First-principles data

PtCuO2 (space group Pmna), evaluated at temperature T = 300 K by r²SCAN -> lattice thermal conductivity 50 W/(m K), isotopically pure lattice thermal conductivity 52 W/(m K), lattice thermal conductivity in 100 nm grains 19 W/(m K), lattice thermal diffusivity 19 mm²/s, isochoric heat capacity 2.71 MJ/(m³ K), heat capacity weighted anharmonic linewidth percent of frequency 0.59
(1 0 0) HgBa2Sb2 surface (space group Cmc21), 7.3 Å thick by HSE06 -> surface ionization energy 3.97 eV
Au6PtMg2 (space group C2/m) by r²SCAN -> elastic constant (C11) 174 GPa, elastic constant (C12) 126 GPa, elastic constant (C13) 114 GPa, elastic constant (C22) 162 GPa, elastic constant (C23) 120 GPa, elastic constant (C33) 176 GPa
Ni9S8 (space group Fm-3m) by r²SCAN -> interband ε2 (3 eV) 5.1, interband ε2 (5 eV) 6.6